Calculated properties

Crystal & Space group & Functional & DOS(EF) [per eV per atom] \\
\hline
Zr-Rh-Pt compound Zr4RhPt & I422, no. 97 & r²SCAN & 1.26 \\
CsUTiSe5 (cesium uranium titanium selenide) & Pmma, no. 51 & r²SCAN+rVV10 & 0.36 \\
Ag-In-Bi compound AgInBi2 & P4/mmm, no. 123 & r²SCAN+rVV10 & 0.38 \\
Ni-Rh-Cu compound NiRhCu14 & Amm2, no. 38 & r²SCAN & 0.44 \\